Ba4Au2AsP [P2/m], holes by r²SCAN+SOC (remark: The undoped crystal's own electrons and holes change the coefficient by 10 μV/K or more up to 10¹⁹ per cm³ at 600 K and up to 10²⁰ at 900 K, and the second set's often at heavier doping and lower temperature too. Those values, of which some even have their sign reversed, hang on the gap, and on giving electrons and holes the same relaxation time. r2SCAN usually makes a gap too narrow. HSE06 gives these bands a gap of 0.93 eV) -> Seebeck coefficient (1e+18 cm⁻³ doping, 600 K) -158 uV/K, Seebeck coefficient (1e+19 cm⁻³ doping, 600 K) 581 uV/K, Seebeck coefficient (1e+20 cm⁻³ doping, 600 K) 414 uV/K, Seebeck coefficient (1e+21 cm⁻³ doping, 600 K) 226 uV/K
C28H40O2 [P-1] by r²SCAN+rVV10 -> elastic modulus c45 1.8 GPa, elastic modulus c46 -1.6 GPa, elastic modulus c56 -1.5 GPa
TiHg [P4/mmm, No. 123], (101) slab by r²SCAN -> workfunction 4.4 eV
BaMg2PtAu [I4mm], neutral Pt-on-Au antisite, 25-atom cell by r²SCAN -> average outward movement of the atoms coordinating the defect site -0.068 Å, largest displacement magnitude among host-lattice atoms 0.071 Å
Nb2VSb [Ama2, No. 40] by r²SCAN -> elastic modulus c11 306 GPa, elastic modulus c12 94.1 GPa, elastic modulus c13 97.3 GPa, elastic modulus c22 278 GPa, elastic modulus c23 133 GPa, elastic modulus c33 280 GPa
Y6Au2Zn [Immm, No. 71] by r²SCAN -> average QTAIM atomic volume of Y 22.4 Å^3, average QTAIM atomic volume of Au 34.6 Å^3, average QTAIM atomic volume of Zn 39.4 Å^3
2H-molybdenum disulfide, (v_{S} + Nb_{Mo}) complex by r²SCAN -> lowest obtained energy ΔE_min at 3.98 Å defect spacing and charge -1, measured from the closest-pair configuration 0.03 eV, lowest obtained energy ΔE_min at 4.61 Å defect spacing and charge -1, measured from the closest-pair configuration 0.07 eV, lowest obtained energy ΔE_min at 5.08 Å defect spacing and charge -1, measured from the closest-pair configuration 0.04 eV
Ge [Fd-3m], N migration by the interstitial mechanism, diamond-cubic, charge +1 by HSE06 (remark: The final single points moved r2SCAN's barrier by -0.13 eV, so it depends on the k-points, or on which electronic state a run finds) -> barrier to long-range migration in three dimensions 0.86 eV
SrRhBN [P4/nmm, No. 129] by r²SCAN -> maximum ρλ over the transport axes 895 ×10⁻¹⁶ Ω m²
Ba2Ag6AuZn [C2/m, No. 12] by r²SCAN -> nearest-neighbour bond length d(Ag–Zn) 2.59 Å, nearest-neighbour bond length d(Ag–Au) 2.79 Å, nearest-neighbour bond length d(Ba–Ag) 3.39 Å
C20H24F6N6O2Si [P-1, No. 2] by r²SCAN+rVV10 -> bulk elastic modulus 18 GPa
MgCo4Zn8 [I4/mmm, No. 139] by r²SCAN -> volume-normalized absorption cross section of a small nanosphere in water (400–700 nm) 15 μm²/μm³, volume-normalized absorption cross section of a small nanosphere in water (700–1350 nm) 5.6 μm²/μm³